1. Th2SI2 (R-3m): rev-vdW-DF2 depth of the highest occupied state below the vacuum level in an isolated layer 3.56 eV, work function difference ΔΦ between the two faces of a free-standing layer 0.00 eV, calculated E_g(monolayer) − E_g(bulk) 0.00 eV, 2D magnetization M_2D of a freestanding layer 0 μB per nm²